According to r2SCAN+SOC, BaMg2(AsO4)2 (R-3, rhombohedral) has a r2SCAN-calculated gap including spin-orbit effects of 4.56 eV.